{"formula": "chalcostibite CuSbS₂", "sg": "Pnma", "xc": "r2SCANh", "remark": "the highest polar mode's", "TO phonon at Γ [cm⁻¹]": 350}